DFT results

vdW-DF3-opt2 run on Cd3Hg2Se2S3 in Imm2 (remark: doubtful: it includes the strain energy of another functional's geometry) finished: energy of mixing ΔE_mix (reference states: Cd3Hg2Se5 and Cd3Hg2S5, both in space group Imm2) = 8.032 meV atom⁻¹